[DFT (PBEsol)] Ni₂PtFeMn₂ (space group P4mm) (remark: another spin order may be lower): total spin moment = 11.69 μB/formula unit
[r2SCAN meta-GGA] PdZnAs (space group P-62m): total spin moment = 0.00 μB/formula unit
[DFT-LDA] CuMn₅Se₆ (space group R-3) (remark: not the ground state): total spin moment = 19.31 μB/formula unit
[DFT (PBEsol)] Co₂WNb₃ (space group P4/mmm) (remark: another spin order may be lower): total spin moment = 1.31 μB/formula unit
[r2SCAN meta-GGA] Pt₉Mn₂Sc (space group P4/mmm): total spin moment = 9.04 μB/formula unit
[vdW-DF2] B2 CoAl (space group Pm-3m): total spin moment = 0.00 μB/formula unit
[r2SCAN meta-GGA] AlInCo₂O₅ (space group P6₃/mmc): total spin moment = 0.00 μB/formula unit
[r2SCAN+rVV10] SnTb₂S₅ (space group Pbam) (remark: 4f moments left out): total spin moment = 0.00 μB/formula unit